Calculated properties

At the r²SCAN+rVV10 level, Fe2NiSe3 in Pmmn shows a unit-cell volume (12 atoms) of 236.8 Å³. According to r²SCAN+U, VPbLi2Cl6 in R3 has a unit-cell volume (hexagonal axes, Z = 3) of 679.8 Å³.